DFT results

r²SCAN + SOC gives BaP3NO11 (P21/c) a valence spin splitting of 0.00 meV, a valence spin splitting coefficient α of 0.00 eV Å, a conduction spin splitting of 0.00 meV and a conduction spin splitting coefficient α of 0.00 eV Å.
r²SCAN shifted to the HSE06 gap predicts that PrLaLi2O2Se2 (P4mm) has a refractive index at long wavelengths of 2.24, an electronic permittivity of 5.03, a refractive index at 589 nm of 2.33, a birefringence at long wavelengths of 0.074, a birefringence at 589 nm of 0.083 and a Abbe number of 19.
r²SCAN+rVV10 with HSE06 band edges predicts that a Zn self-interstitial in ordered Hg0.25Zn0.75Se (Pmn21) (at the defect's most favorable μ limit) has a formation energy with Fermi level at valence band top (charge 0) of 3.26 eV.
r2SCAN predicts that SnGaPdIrSr (P4/nmm) has a states at Fermi level with spin-orbit coupling of 0.50 per eV per atom.
r2SCAN gives HfCu2O3 (R3c) a density of 7.31 g/cm³, an energy above competing phases of 112 meV/atom and a cohesive energy of 5.82 eV/atom.
r²SCAN+rVV10 predicts that BiNaK2Br6 (P21/c) has a hole mass (at 2° from [10−1]) of 8.6 m_e, a hole mass (at 22° from the normal to the bc plane) of 13 m_e and a hole mass (along b) of 16 m_e.
r²SCAN+rVV10 gives the (110) face of GeSiS3 (P21/c) (top layer Ge, then 2 S, from the bulk band edges) a surface electron affinity of 3.42 eV.
r2SCAN predicts that Zn2SiO4-V (Imma) has an elastic constant (C44) of 80.5 GPa, an elastic constant (C55) of 89.6 GPa and an elastic constant (C66) of 51.1 GPa.